Computed values

Crystal & Space group & Method & Result \\
\hline
La$_5$ZnSn$_3$ & P6$_3$/mcm & r2SCAN & Zn atomic magnetic moment μ(Zn) 0.07 μB; Sn atomic magnetic moment μ(Sn) -0.06 μB \\
Ti4CoRh3 & P4/mmm & r2SCAN & Co atomic magnetic moment μ(Co) 1.48 μB \\
EuPuN$_2$ & R-3m & r2SCAN & Eu atomic magnetic moment μ(Eu) 6.53 μB; Pu atomic magnetic moment μ(Pu) 3.89 μB; N atomic magnetic moment μ(N) -0.24 μB \\
Mo3Co3C & Fd-3m & r2SCAN & Mo atomic magnetic moment μ(Mo) 0.12 μB \\
monoclinic RbK₂MnCl₆ (rubidium potassium manganese chloride) & P2₁/c & r2SCAN+U+rVV10 & Mn atomic magnetic moment μ(Mn) 3.78 μB \\
TaMo$_2$Se$_4$S$_2$ & R3m & r2SCAN+rVV10 & Ta atomic magnetic moment μ(Ta) 0.26 μB \\
PbEuZr$_2$O$_6$ & Imm2 & r2SCAN & Eu atomic magnetic moment μ(Eu) 6.69 μB \\
Fe$_3$Sn$_2$Ge & P6/mmm & r2SCAN & Fe atomic magnetic moment μ(Fe) 2.57 μB; Sn atomic magnetic moment μ(Sn) -0.05 μB; Ge atomic magnetic moment μ(Ge) -0.12 μB \\
KMnCrF$_6$ & P-31c & r2SCAN+U & Mn atomic magnetic moment μ(Mn) 4.28 μB; Cr atomic magnetic moment μ(Cr) 2.43 μB; F atomic magnetic moment μ(F) 0.04 μB \\
HgMnSbI$_6$ & P312 & r2SCAN+U+rVV10 & Hg atomic magnetic moment μ(Hg) -0.22 μB; Mn atomic magnetic moment μ(Mn) 4.58 μB \\
InCmBr6 & C2 & r2SCAN+rVV10 & Cm magnetic moment 6.74 μB \\
Co$_2$NiRh$_3$ & Cmmm & r2SCAN & Ni atomic magnetic moment μ(Ni) 0.95 μB \\
KBa$_2$PuO$_6$ & P2$_1$/c & r2SCAN & Pu atomic magnetic moment μ(Pu) 1.17 μB \\
SrCa$_7$Mn$_7$TiO$_{22}$ & Cm & r2SCAN+U & Ti atomic magnetic moment μ(Ti) 0.04 μB \\
SrCu$_3$Rh$_4$O$_{12}$ & Im-3 & r2SCAN+U & Cu atomic magnetic moment μ(Cu) 0.65 μB; Rh atomic magnetic moment μ(Rh) 0.50 μB; O atomic magnetic moment μ(O) 0.21 μB \\
Ag$_2$MgGaS$_4$ & I-4 & r2SCAN & S atomic magnetic moment μ(S) 0.06 μB \\
CsPb$_2$NpCl$_8$ & P-1 & r2SCAN+rVV10 & Np atomic magnetic moment μ(Np) 3.67 μB \\
FeNi$_4$ & I4/m & r2SCAN & Fe atomic magnetic moment μ(Fe) 3.09 μB; Ni atomic magnetic moment μ(Ni) 0.77 μB \\
NaTiVF$_6$ & C2/c & r2SCAN+U & Ti atomic magnetic moment μ(Ti) -0.72 μB; V atomic magnetic moment μ(V) 2.26 μB \\
LiTlNbCl$_6$ & P-31c & r2SCAN+rVV10 & Nb atomic magnetic moment μ(Nb) 0.65 μB \\
VNi2Pt2 & C2/c & r2SCAN & V atomic magnetic moment μ(V) -0.26 μB; Ni atomic magnetic moment μ(Ni) 0.13 μB \\
Ce$_4$CmO$_9$ & Imm2 & r2SCAN+U & Cm magnetic moment 6.27 μB \\
Ti$_5$NbIn$_4$ & P4/mmm & r2SCAN & Nb atomic magnetic moment μ(Nb) 0.11 μB \\
Ba$_4$AlGe$_3$ & Pmm2 & r2SCAN & Al atomic magnetic moment μ(Al) 0.09 μB \\
InCrSnF$_6$ & P3m1 & r2SCAN+U+rVV10 & Cr atomic magnetic moment μ(Cr) 2.39 μB \\
La$_6$AgTe$_8$ & R-3 & r2SCAN+rVV10 & La atomic magnetic moment μ(La) 0.05 μB \\
wesselsite (SrCuSi$_4$O$_{10}$) & - & r2SCAN & Cu atomic magnetic moment μ(Cu) 0.71 μB \\
Ra$_2$AmNbO$_6$ & Fm-3m & r2SCAN & Am atomic magnetic moment μ(Am) 5.27 μB; Nb atomic magnetic moment μ(Nb) 0.04 μB \\
Sc$_2$FeCu & P4/mmm & r2SCAN & Sc atomic magnetic moment μ(Sc) -0.29 μB; Fe atomic magnetic moment μ(Fe) 2.38 μB \\
Fe$_3$Co & I4/mmm & r2SCAN & Co atomic magnetic moment μ(Co) 1.95 μB \\
C$_8$H$_{16}$HgMnN$_{12}$S$_8$ & I-4 & r2SCAN+rVV10 & Mn atomic magnetic moment μ(Mn) 3.92 μB \\
V$_4$As$_2$N & Pbam & r2SCAN & N atomic magnetic moment μ(N) -0.04 μB \\